formula; space group; case; functional; result
CdCu2SiTeSe3; Cm; missing Si atom (VSi), in the growth that favours it most; r2SCAN with HSE06 band edges; "ΔEf(q = +1) with the Fermi energy at the VBM 2.44 eV; ΔEf(q = -4) with the Fermi energy at the VBM 7.37 eV"
Ag2Cu2AlInGa2Se4Te4; C2; -1% biaxial strain in the (100) plane; HSE; theoretical direct gap Eg,dir 1.202 eV